Compound	Method	Remark	Hole barrier [eV]
Al2O3–crystalline W3Zr interface	r²SCAN with HSE06 band edges	a learned potential made the glass; doubtful	4.546
Yb3Ge5/Ge(100)	r²SCAN with HSE06 band edges	-	0.397
SiO2–PtRu interface	r²SCAN with HSE06 band edges	a learned potential made the glass; doubtful	4.314
tetragonal Zr3Te(100) contact to cubic MgO(100)	r²SCAN+rVV10 with HSE06 band edges	this method failed a lab check: a barrier's change between two metals on one substrate	4.93
Al2O3–crystalline Zr3WN4 interface, with 7 interfacial O atoms per nm²	r²SCAN with HSE06 band edges	a learned potential made the glass; doubtful	3.369
Ni3Pt on amorphous HfSiO4	r²SCAN with HSE06 band edges	a learned potential made the glass; doubtful	4.051
B0.5Ga0.5O1.09N0.27 on a 4H-SiC substrate	r²SCAN with hybrid band edges	a learned potential made the glass	1.923
Al2O3–crystalline V3NbC4 interface, with 2 interfacial O atoms per nm²	r²SCAN with HSE06 band edges	a learned potential made the glass; doubtful	3.209
Zr3Mg on amorphous Al2O3	r²SCAN with HSE06 band edges	a learned potential made the glass; doubtful	4.884
HfO2–CrCu interface	r²SCAN with HSE06 band edges	a learned potential made the glass; doubtful	3.927
Zr0.1Ti0.9O2 on a GaP substrate	r²SCAN with hybrid band edges	a learned potential made the glass; this method failed its lab check	2.413
Hf0.8Sr0.2O1.8 on a GaN substrate	r²SCAN with hybrid band edges	a learned potential made the glass	1.162